| compound | space group | functional | result |
|---|---|---|---|
| TiSi | Cmmm, orthorhombic | PET-OMAD-S (machine-learned potential) | unit cell volume (4 atoms) 56.38 Å³ |
| L12 Au3Ni | Pm-3m | SOGGA | unit cell volume (4 atoms) 60.69 Å³ |
| HfNb3N4 | Pmm2 | MACE-MPA-0 (machine-learned potential) | unit cell volume (Z = 1) 87.96 Å³ |
| Cs2AgAuS2 | P-6m2 | PET-MAD-S 1.6 (machine-learned potential) | unit cell volume 175.3 Å³; number of formula units Z 1 |
| TiWN | P31m, trigonal | r2SCAN | unit cell volume (9 atoms) 108.3 Å³; volume per atom 12.04 Å³ |
| ordered GaSb0.5As0.5 | P-6m2, hexagonal | BEEF-vdW | unit cell volume (12 atoms) 275.8 Å³ |
| Pd3SbTe | Pmc21, orthorhombic | r2SCAN | unit cell volume (10 atoms) 214.4 Å³ |
| Au2InGaTe4 | I-42m, tetragonal | SCAN | unit cell volume 489.8 Å³; number of formula units Z 2 |
| ordered Ge0.1Sn0.9 | R3m, rhombohedral | SevenNet-l3i5 (machine-learned potential) | unit cell volume (hexagonal axes) 1050 Å³; number of atoms in the cell 30; volume per atom 35.00 Å³ |
| NbPd6Sb | P4/mmm, tetragonal | r2SCAN | unit cell volume 126.6 Å³; number of formula units Z 1 |
| B20 MnSi | - | MACE-MPA-0 (machine-learned potential) | unit cell volume 94.12 Å³; number of atoms in the cell 8; volume per atom 11.77 Å³ |
| SrPd2Pt2Ag | Imm2, orthorhombic | r2SCAN+SOC | unit cell volume 221.2 Å³; number of formula units Z 2 |